Simulation summary

compound & space group & theory & remark & result \\
\hline
CaEuAs & I4/mmm, no. 139 & r²SCAN & - & magnetic moment per formula unit 0.00 μB \\
Na7CdBC57 & P1, no. 1 & r²SCAN & - & net moment 0.00 μB/formula unit \\
TiNb5Co8Ag2 & P2/m, no. 10 & r²SCAN & another spin order may be lower & total magnetic moment 7.36 μB/formula unit \\
Ce6PuCoTl2 & Fm-3m, no. 225 & r²SCAN & - & total magnetization per formula unit 0.00 μ_B \\
LiTbO2 & C2/m, no. 12 & r²SCAN & 4f moments left out & magnetic moment 0.00 μB/formula unit \\
NaRuGe4 & I4/mcm, no. 140 & r²SCAN & - & total spin moment 0.00 μB/formula unit \\
MnGeO4 & P21/c, no. 14 & r²SCAN & - & total magnetic moment 0.00 μB/formula unit \\
SrNi2F6 & C2/m & r2SCAN+rVV10 & another spin order may be lower & net moment per formula unit 4.00 μB \\